Simulation summary

Calculations on In₃Al₃P₅As (Cm) with HSE06 yield a theoretical Eg of 2.2 eV.
Calculations on YPt2Ni3 (P6/mmm) with GGA-PBEsol yield a theoretical Eg of 0.0 eV.
With r²SCAN+rVV10, we obtain for Ho₄Zr₃O₁₂ (P1̄) (remark: 4f levels left out) a theoretical Eg of 4.7 eV.
With HSE06, we obtain for Ca₂ScIn₂GaO₈ (Cm) a theoretical Eg of 3.3 eV.
Calculations on YbBeF₄ (P2₁/c) with HSE06 yield a theoretical Eg of 3.2 eV.
Calculations on Pb(NH₃)₂F₂ (C2/m) with HSE06 yield a theoretical Eg of 4.3 eV.
Calculations on Lu₂Ni₃P₄ (P4̄m2) with r²SCAN yield a theoretical Eg of 0.0 eV.
Calculations on ZrS₂ (Pbca) with HISS yield a theoretical Eg of 2.3 eV. In experiments on ZrS2 (phase not stated), the band gap is 1.68 eV (indirect).
Calculations on LiWO2(AsO4) (Pna21) with DD-r²SCANH with spin-orbit coupling yield a theoretical Eg of 5.9 eV.
With HSE06, we obtain for C₁₀H₁₄Br₂Ru (P1̄) a theoretical Eg of 3.5 eV.
Calculations on Se (C2/m) (at 6 GPa) with r²SCAN+D3(BJ) (remark: doubtful) yield a theoretical Eg of 0.0 eV. In the lab, Se (P3121) at ambient pressure shows a band gap of 1.8 eV (298 K).
Calculations on Ca₂PdGa₆ (P3̄m1) with r²SCAN yield a theoretical Eg of 0.0 eV.
With r²SCAN+rVV10, we obtain for Rb2(OH)Br (P21/m) a theoretical Eg of 4.0 eV.
With r²SCAN, we obtain for Hf₂N₂Se (P6₃/mmc) ((0001) in-plane biaxial strain of +1.6%) a theoretical Eg of 0.9 eV.
With HSE06, we obtain for Na₂BaSi₂O₆ (P2₁) a theoretical Eg of 6.1 eV.
With HSE06, we obtain for MgFe₂NiC (P4/mmm) a theoretical Eg of 0.0 eV.
Calculations on Ca₂CuZn₂P₃ (P6₃/mmc) with HSE06 yield a theoretical Eg of 0.9 eV.
Calculations on a configurationally random alloy of Cu₂HgGe₀.₁₃₃Sn₀.₈₆₇S₄ (I4̄2m) with HSE06 yield a theoretical Eg of 0.7 eV.
Calculations on TlBi₂CrO₆ (R3) with r²SCAN+U yield a theoretical Eg of 1.4 eV.
With r²SCAN, we obtain for Ag₂HfSO₆ (Fm3̄m) (at 2.5 GPa) a theoretical Eg of 2.6 eV.
Calculations on LiYF4 (I41/a) with HSE06 yield a theoretical Eg of 10.3 eV. Experiment gives LiYF4 (I41/a) a band gap of 10.5 eV.
With r²SCAN, we obtain for YNi₂Al₉ (I4₁/amd) a theoretical Eg of 0.0 eV.
With HSE06, we obtain for BeMnPaO₅ (C2/c) a theoretical Eg of 3.8 eV.
With GGA-PBEsol, we obtain for CoPd₂Ni (P4/mmm) a theoretical Eg of 0.0 eV.
With HSE06, we obtain for Ce5YN6 (C2/m) a theoretical Eg of 0.0 eV.
Calculations on Cs2Y2S3Te (P3m1) (-4.5% biaxial strain in the (0001) plane) with HSE06 yield a theoretical Eg of 1.0 eV.
Calculations on keutschite (AgCu₂AsS₄) with HSE06 yield a theoretical Eg of 1.2 eV.
With GW (G0W0@PBEsol), we obtain for Si₂N₂O (Cmc2₁) ((100) in-plane biaxial strain of -0.8%) a theoretical Eg of 7.2 eV.
Calculations on GaAl₂Sb₃ (P31m) with HSE06 yield a theoretical Eg of 1.2 eV.
Calculations on Cd₄TeSe₂S (I4̄2m) with HSE06 yield a theoretical Eg of 1.5 eV.
With GLLB-SC, we obtain for ZnSnCl₆ (R3̄) (biaxially strained by +3% in the (0001) plane, cell otherwise fixed) a theoretical Eg of 3.5 eV.
With DD-RSH-CAM with spin-orbit coupling, we obtain for Hf₂ZrGeO₈ (I4̄2m) a theoretical Eg of 7.1 eV.